DFT results

Ca2P (Pnnm) was studied in PBEsol, where its ρ_calc equals 1.976 g/cm^3, its average nearest-neighbor distance equals 2.824 angstrom, its unit-cell parameter a equals 6.686 angstrom, its lattice parameter b equals 6.701 angstrom, its c lattice constant equals 4.169 angstrom and its mean bond length between the Ca site and its 3 nearest neighbours equals 2.825 angstrom. Within r²SCAN+rVV10, orthorhombic MgCd3Te4 (Amm2, #38) is found to have a ρ_calc of 5.28 g/cm^3, a decomposition energy ΔEd (compound minus competing phases) of 2 meV/atom and a cohesive energy per atom of 2.62 eV atom⁻¹. trigonal V2NH (P-3m1, #164) was studied in PBEsol, where its ρ_calc equals 6.08 g/cm^3 and its total density of states (TDOS) at EF equals 0.65 per eV per atom. orthorhombic In3TiAl2Sb6 (Pmm2, #25) was studied in PBEsol, where its ρ_calc equals 5.083 g/cm^3, its average nearest-neighbor distance equals 2.714 angstrom, its unit-cell parameter a equals 4.477 angstrom, its lattice parameter b equals 13.59 angstrom, its c lattice constant equals 6.320 angstrom and its mean bond length between the Ti site and its 4 nearest neighbours equals 2.703 angstrom. Within r2SCAN, monoclinic Zn3Ta2O8 (C2/c, #15) is found to have a ρ_calc of 7.16 g/cm^3, a decomposition energy ΔEd (compound minus competing phases) of -1 meV/atom and a cohesive energy per atom of 5.75 eV atom⁻¹. non-crystalline Hf29.3Zr4O66.7 was studied in r²SCAN+rVV10 (remark: a learned potential made the glass), where its density d equals 9.06 g/cm^3. Ga6Te2Se3S (P3m1) was studied in rev-vdW-DF2, where its ρ_calc equals 4.985 g/cm^3, its average nearest-neighbor distance equals 2.494 angstrom, its unit-cell parameter a equals 3.878 angstrom, its c lattice constant equals 24.10 angstrom and its mean bond length between the Ga site and its 4 nearest neighbours equals 2.517 angstrom. Na2Zn7Sn2As8 (Pmmn) was studied in r²SCAN+rVV10, where its ρ_calc equals 5.33 g/cm^3, its decomposition energy ΔEd (compound minus competing phases) equals 12 meV/atom and its cohesive energy per atom equals 2.71 eV atom⁻¹. amorphous Al67P25Si8 oxide was studied in r²SCAN+rVV10 (remark: a learned potential made the glass), where its volumetric mass density equals 2.763 g/cm^3, its Young's modulus (Y) equals 101.252 GPa, its mean cationic coordination number ⟨CN⟩ equals 4.257, its mean bond length equals 1.714 angstrom and its formation energy equals -2.949 eV atom⁻¹. Within PBEsol, monoclinic TlCuSnTe3 (P21/m, #11) is found to have a ρ_calc of 7.373 g/cm^3, an average nearest-neighbor distance of 2.848 angstrom, a unit-cell parameter a of 8.723 angstrom, a lattice parameter b of 4.471 angstrom, a c lattice constant of 8.939 angstrom and an angle between the a and c axes of the conventional cell of 96.26 °. Ba2Mn2TiSi2O9(PO4) (P-1) was studied in r²SCAN+U, where its ρ_calc equals 4.33 g/cm^3 and its decomposition energy ΔEd (compound minus competing phases) equals 30 meV/atom. trigonal PtGa2Te4 (P-3m1, #164) was studied in HSE06+D3, where its ρ_calc equals 7.74 g/cm^3 and its decomposition energy ΔEd (compound minus competing phases) equals 60 meV/atom. Within r2SCAN, orthorhombic Y2Co2Ga (Immm, #71) (ISPIN = 1) is found to have a ρ_calc of 6.70 g/cm^3, a cohesive energy per atom of 4.37 eV atom⁻¹ and a total density of states (TDOS) at EF of 0.897 per eV per atom. Within r2SCAN, trigonal TcCo2Ru (P3m1, #156) is found to have a ρ_calc of 10.48 g/cm^3, a cohesive energy per atom of 5.38 eV atom⁻¹ and a total density of states (TDOS) at EF of 0.787 per eV per atom. Within r²SCAN+rVV10, tetragonal MgAu2SiTe4 (I-42m, #121) is found to have a ρ_calc of 6.59 g/cm^3, a decomposition energy ΔEd (compound minus competing phases) of 103 meV/atom and a cohesive energy per atom of 3.25 eV atom⁻¹. tetragonal ScTi3As2 (I4mm, #107) was studied in r²SCAN+rVV10, where its ρ_calc equals 5.60 g/cm^3, its decomposition energy ΔEd (compound minus competing phases) equals 15 meV/atom, its cohesive energy per atom equals 5.22 eV atom⁻¹ and its total density of states (TDOS) at EF equals 0.57 per eV per atom.